Computed values

Formula  Space group  Method  Result
Ba₂C₃  Pnnm  r2SCAN meta-GGA  unit cell volume 234.1 Å³; number of formula units Z 2
NaGaPb₂  C222₁  r²SCAN+rVV10  unit cell volume (Z = 4) 468.5 Å³
arsenopyrite-type CoSb₂  -  DFT (PBE)  unit cell volume 244.9 Å³; number of formula units Z 4
K₂MgGe  Cmcm  r²SCANh  unit cell volume (16 atoms) 558.1 Å³; volume per atom 34.88 Å³
Na₂Li₂Cd₂Se₃S  C2  DFT (PBEsol)  unit cell volume 454.9 Å³; number of formula units Z 2
Y₆Bi₃SbAs₂  C2/m  r²SCAN+rVV10  unit cell volume 684.0 Å³; number of formula units Z 2; volume per atom 28.50 Å³
Mo₃TaS₇Te  Pm  optPBE-vdW  unit cell volume (12 atoms) 241.4 Å³
AgIn3Sb2Se2  P-4m2  MACE-MPA-0 (machine-learned potential)  unit cell volume 260.9 Å³; number of formula units Z 1
B₂AlAs₃  P3m1  DFT (PBEsol)  unit cell volume (12 atoms) 196.0 Å³
GeSi₅  P2/c  DFT (PBEsol)  unit cell volume 245.2 Å³; number of formula units Z 2; volume per atom 20.44 Å³
V₂N  I4₁/amd  PET-MAD-S 1.6 (machine-learned potential)  unit cell volume 126.3 Å³; number of formula units Z 4
Cs20IrAs3S16F8  C2  r2SCAN meta-GGA  unit cell volume 3445 Å³; number of formula units Z 2
In  Im-3m  DFT (PBEsol)  unit cell volume 51.52 Å³; number of atoms in the cell 2
BeZnS₂  Pmc2₁  PET-OMat-S+D3(BJ) (machine-learned potential)  unit cell volume (8 atoms) 132.3 Å³
Sc4Pt  I4/m  r2SCAN meta-GGA  unit cell volume 219.3 Å³; number of atoms in the cell 10
SrIrPdSn₂  P4/nmm  r2SCAN meta-GGA  unit cell volume (10 atoms) 228.7 Å³